DFT results

[r²SCAN] tetragonal Hf4Ni3As8 (hafnium nickel arsenide) (space group P-4m2): calculated electronic band gap E_g with SOC included = 0.00 eV
[r²SCAN+rVV10] monoclinic CsTi2Br9 (cesium titanium bromide) (space group P2/c): energy above the convex hull = 2 meV atom⁻¹, cohesive energy per atom = 3.49 eV/atom, ρ = 4.25 g/cm3
[r²SCAN+rVV10] amorphous hafnium zirconium titanium oxide (Zr/(Hf+Zr+Ti) = 0.4, Ti/(Hf+Zr+Ti) = 0.13) (remark: a learned potential made the glass; this method failed its lab check; its conductivities tend to be low): AF thermal conductivity at 100 K = 0.434 W m-1 K-1, AF thermal conductivity at 150 K = 0.627 W m-1 K-1, AF thermal conductivity at 200 K = 0.773 W m-1 K-1, AF thermal conductivity at 250 K = 0.878 W m-1 K-1, AF thermal conductivity at 400 K = 1.05 W m-1 K-1, AF thermal conductivity at 500 K = 1.10 W m-1 K-1
[r²SCAN] VB3 (space group C2/m): cell volume per atom = 7.7 Å^3/atom
[r²SCAN] monoclinic intermetallic Pd4Ag2Au3 (space group C2/m): B_0 = 154 GPa
[HSE] Rb3CuI2 (space group Immm): lattice parameter along the a axis = 5.217 angstrom, cell length b = 7.406 angstrom, unit-cell parameter c = 15.72 angstrom, ρ = 3.137 g/cm3, mean nearest-neighbour distance = 3.685 angstrom, minimum distance from Rb to its nearest neighbors = 3.668 angstrom
[HSE] monoclinic CoRhAs2 (cobalt rhodium arsenide) (space group P21/m): maximum absolute local magnetic moment on Co (atomic-sphere integration) = 1.32 μ_B
[r²SCAN+rVV10 with HSE06 band edges] Bi2SiO5 (100) on top of CuBSe2 (101): valence-band offset (Bi2SiO5 minus CuBSe2) = -2.66 eV, conduction-band offset (Bi2SiO5 minus CuBSe2) = -1.26 eV
[r²SCAN] monoclinic CaAgGe2 (calcium silver germanide) (space group P21/m): reflectance dip wavelength = 650 nm, reflectivity at the dip = 39 %
[LDA] cubic InB3N4 (space group P-43m) (remark: doubtful): m_h* (harmonic average over directions) = 1.000 mₑ
[r²SCAN] rhombohedral Hf2BiP (hafnium bismuth phosphide) (space group R3m): P 3p orbital occupancy per atom = 3.7, centre of gravity of the occupied P 3p states with respect to the Fermi energy = -4.77 eV
[r²SCAN] SrCoGe3 (space group I4mm): width of the hyperbolic region = 0.00 eV, mean imaginary dielectric constant ε₂ due to interband transitions at wavelengths of 800 to 2500 nm = 41